Simulation summary

Task: estimate the r²SCAN with HSE06 band edges result for a hydrogen interstitial (H<sub>i</sub>) in orthorhombic Lu<sub>2</sub>ZrO<sub>5</sub> [Cmcm, no. 63] (in the growth environment that most promotes this defect) (remark: further charges may be stable).
Answer: ΔH<sub>f</sub> (E<sub>F</sub> = E<sub>VBM</sub> + E<sub>g</sub>/2) 0.75 eV

Q: What does DFT-r2SCAN give for orthorhombic SrB<sub>2</sub>S<sub>4</sub> [Cccm, no. 66]?
A: The highest phonon frequency ω<sub>max</sub> is 795 1/cm, the phonon band center is 345 1/cm, the Debye characteristic temperature from the first moment of the phonon spectrum is 662 K, the largest gap in the phonon spectrum is 138 1/cm, the energy of zero-point lattice vibrations is 64.2 meV atom⁻¹ and the mass-specific isochoric heat capacity at 298 K is 0.567 J/(g K).

Task: estimate the HSE06+SOC result for electrons in monoclinic BaTe<sub>3</sub>O<sub>8</sub> [C2/c, no. 15].
Answer: absolute Seebeck coefficient S(T = 600 K) at doping level N = 1e+18 cm⁻³ -650 μV K⁻¹, absolute Seebeck coefficient S(T = 600 K) at doping level N = 1e+19 cm⁻³ -453 μV K⁻¹, absolute Seebeck coefficient S(T = 600 K) at doping level N = 1e+20 cm⁻³ -266 μV K⁻¹ and absolute Seebeck coefficient S(T = 600 K) at doping level N = 1e+21 cm⁻³ -97 μV K⁻¹

Task: estimate the DD-r²SCANH with spin-orbit coupling result for wurtzite GaAs [P63mc].
Answer: calculated bandgap energy 1.37 eV
Experiment gives GaAs (cubic, F-43m) a band gap of 1.4 eV (298 K).

Q: What does DFT-r2SCAN give for monoclinic Mg(HSeO<sub>3</sub>)<sub>2</sub> [P2<sub>1</sub>/c, no. 14] (calculated at 300 K)?
A: The cubic anharmonic force as a percentage of the harmonic force at classical thermal displacements is 17, the percent of heat-carrying phonon scattering due to four-phonon processes is 22 and the percentage of lattice thermal conductivity from wave-like tunnelling is 12.

Task: estimate the DFT-HSE06 result for orthorhombic PdPtS<sub>2</sub> [Pmna, no. 53].
Answer: calculated bandgap energy 1.26 eV

Task: estimate the DFT-PBEsol result for hexagonal NbRuSi [P-6m2, no. 187] (biaxially strained by +2% in the (10-10) plane).
Answer: frequency of the lowest Γ-point optical mode (negative values denote imaginary frequencies) 124.9 1/cm

Task: estimate the r²SCAN+rVV10 with HSE06 band edges result for Pnnm RuAs2(010) on P3221 SiO2(10-10).
Answer: band offset VBM(film) − VBM(substrate) 3.10 eV and band offset CBM(film) − CBM(substrate) -3.76 eV